We ran r2SCAN+rVV10 on Sr4Bi2O (I4mm) and found that its net magnetic moment is 0.00 μB per formula unit.
We ran PBE on cubic Ag3Mo (Fm-3m, #225) (remark: not the ground state) and found that its magnetic moment per formula unit is 0.84 μB.
We ran r2SCAN on Sr4Ce4O11(O2) (P1) and found that its total spin moment per formula unit is 0.00 μB.
We ran r2SCAN0 on monoclinic Al2Si2O7 (C2/c, #15) and found that its net magnetic moment is 0.00 μB per formula unit.
When rhombohedral Ag6TcCl12 (R-3, #148) is calculated with r2SCAN+rVV10, the net magnetic moment is 0.00 μB per formula unit.
When hexagonal La10Ge3Bi3 (P-62m, #189) is calculated with r2SCAN, the total magnetic moment is 4.8 μB/formula unit.
When monoclinic La2Ce3AcN6 (C2/m, #12) is calculated with r2SCAN, the magnetic moment is 0.00 μB/formula unit.
When CaHfO3 (R-3) is calculated with r2SCAN, the total magnetic moment per formula unit is 0.00 μB.
We ran r2SCANh on monoclinic Y2SiO5 (P2_1/c, #14) and found that its magnetic moment is 0.00 μB/formula unit.
When cubic Ba2MgTeO6 (Fm-3m, #225) is calculated with r2SCAN+rVV10, the net magnetisation is 0.00 μB per formula unit.
We ran HISS on orthorhombic CaMg2VO4 (Cmmm, #65) (remark: not the ground state) and found that its total spin moment per formula unit is 3.00 μB.
When orthorhombic BeGaBS4 (I222, #23) is calculated with HSEsol, the total spin moment per formula unit is 0.00 μB.
When rhombohedral Li3SrOsN3 (R-3, #148) is calculated with r2SCAN, the total magnetic moment per formula unit is 0.00 μB.
We ran r2SCAN+U on tetragonal Rh2WO6 (P4_2/mnm, #136) and found that its total magnetic moment per formula unit is 0.00 μB.
We ran r2SCAN on Zr3N4 (Cmcm) and found that its total spin moment is 0.00 μB/formula unit.
When tetragonal HoAs2O4I (P4/mmm, #123) is calculated with mBEEF (remark: another spin order may be lower), the magnetic moment is 4.0 μB per formula unit.